Simulation summary

Li2CoSiO4 (Pna21) (at 300 K) was studied in r2SCAN+U, where its lattice thermal conductivity along the a axis equals 10 W/(m K), its κ_lat (b axis) equals 11 W/(m K) and its phonon thermal conductivity parallel to c equals 14 W/(m K).

In the lab, PrFeO3 (Pnma) shows a saturation magnetisation of 0.0071 T (orthorhombically distorted perovskite). PrFeO3 (Pnma) was studied in r2SCAN+U (remark: 4f moments left out), where its highest magnetic moment on any atom equals 3.93 Bohr magnetons, its magnetization equals 0.00 T and its energy of the lowest non-ferromagnetic order relative to the ferromagnetic state equals -234 meV per magnetic atom.

Within DFT (LDA), Zr2TiN3 (Immm) is found to have a DOS near E_F (about ±0.2 eV) of 0.406 states/eV per atom.

Within PBE0, the Sr(Hf)–V(O) complex in monoclinic HfO2 is found to have an E_bind (Sr(Hf)^2- + V(O)^2+ -> (Sr(Hf)–V(O))^0, positive = bound) of 1.99 eV, an E_bind (Sr(Hf)^2- + V(O)^+ -> (Sr(Hf)–V(O))^-, positive = bound) of 1.27 eV and an E_bind (Sr(Hf)^2- + V(O)^0 -> (Sr(Hf)–V(O))^2-, positive = bound) of 0.35 eV.